Computed values

r2SCAN+rVV10 gives KScCl4 (Pbcn) a c-axis electron effective mass of 17 m₀, an electron effective mass along a of 26 m₀ and an effective mass of electrons along the crystallographic b axis of 46 m₀.

r2SCAN+rVV10 gives NH4LuCl4 (C2/c) an effective mass of electrons along the crystallographic b axis of 3.6 m₀, a conduction-band effective mass at 3° from [10−1] of 5.7 m₀ and a conduction-band effective mass at 21° from [101] of 15 m₀.

r²SCAN predicts that Li2BiPaO6 (R-3) has an in-plane (ab) electron effective mass of 2.9 m₀ and a c-axis electron effective mass of 1.5 m₀.

r2SCAN+U predicts that PbCoOsO6 (P312) has an in-plane (ab) electron effective mass of 1.8 m₀ and a c-axis electron effective mass of 0.39 m₀.

r2SCAN+rVV10 gives Tl3Ca2US6 (C2/m) an electron effective mass along a of 2.1 m₀ and an effective mass of electrons along the crystallographic b axis of 8.9 m₀.

r2SCAN+rVV10 predicts that C5H9N9O2S (P-1) has an electron effective mass at 17° from the a axis of 2.2 m₀ and a me* at 18° from b of 4.8 m₀.

r2SCAN+U+rVV10 gives LiTl2MoCl6 (R-3m) an in-plane (ab) electron effective mass of 1.7 m₀ and a c-axis electron effective mass of 4.5 m₀.

r2SCAN+rVV10 predicts that C8H8Br2N2OSTe (P-1) has a [110]-direction electron mass of 1.2 m₀, a conduction-band effective mass at 12° from [1−10] of 8.8 m₀ and an electron effective mass at 4° from the normal to the ab plane of 26 m₀.